Computed values

| compound | functional | interface energy [J/m²] |
|---|---|---|
| La2Ni3 on 4H-SiC(000-1) | r2SCAN | 0.94 |
| diamond(111)–LaTe interface | r2SCAN | 3.21 |